DFT results

Li5Au5Ge2 (space group R-3m); DFT (r2SCAN); calculated energy gap: 0.00 eV
Y4ScSe5 (space group #87); DFT (r2SCAN); zz component of the Y electric-field-gradient tensor in its principal axis system: 0.77 ×10²¹ V/m²; EFG asymmetry (Y): 0.39; zz component of the Sc electric-field-gradient tensor in its principal axis system: 1.07 ×10²¹ V/m²; EFG asymmetry (Sc): 0.00; Sc quadrupolar coupling constant C_Q (absolute value): 5.70 MHz; highest nuclear quadrupole resonance frequency of scandium: 1.22 MHz
CsLuTe3O8 (space group #148); DFT (r2SCAN); ΔE_hull: 0.0 meV atom⁻¹; atomisation energy per atom: 4.46 eV per atom; volumetric mass density: 6.09 g cm⁻³; spin-orbit-corrected formation energy per atom: -1.791 eV per atom
film of hexagonal ScB2(10-11) on cubic CaO(100); r2SCAN+rVV10 with HSE06 band edges (remark: this method failed a lab check: a barrier's change between two metals on one substrate); n-type SBH: 1.97 eV; p-type SBH: 3.34 eV
Mn3PtN antiperovskite; r2SCAN + SOC; orbital moment per Pt atom (M ∥ c): 0.042 Bohr magnetons; orbital moment per N atom (M ∥ c): -0.003 Bohr magnetons; m_orb(Pt) for M ∥ a: 0.019 Bohr magnetons; m_orb(N) for M ∥ a: -0.001 Bohr magnetons
LaMoO4 (space group #15), compare: mixture; PBEsol against the same mixture relaxed again; PBEsol decomposition energy ΔE_decomp (compound minus competing-phase mixture): 41 meV atom⁻¹
Ba2ZnSbAs (space group P21/m); r2SCAN+rVV10; C46: -2.9 GPa
Na4Ce3BiS8 (space group #166); DFT (r2SCAN); electron effective mass m*: 6.00 m₀
Ga4SnSb2Se (space group #82); DFT (r2SCAN); magnetic moment: 0.00 μB per atom
KCu4AsS4 (space group #4), cobalt substituting for arsenic, optimal growth conditions for forming the defect; r2SCAN with HSE06 band edges (remark: further charges may be stable); formation energy (E_F = E_g/2): 1.60 eV
sudovikovite (platinum diselenide), antimony substituting for platinum, 1 of 9 replaced; rVV10; N(E) within ~0.4 eV of E_F: 0.319 states/eV per atom
Ba2NiZn (space group #160); r2SCAN+rVV10; bulk elastic modulus: 18 GPa